DFT results

Ba₃Sr₉Al₄O₁₆F₄ in P422, tetragonal, T/K = 600; r²SCAN; median free path ℓ of the phonons that carry heat: 4.3 nm; median phonon group velocity (heat-carrying modes): 2.8 km/s; median lifetime of heat-carrying phonons: 1.2 ps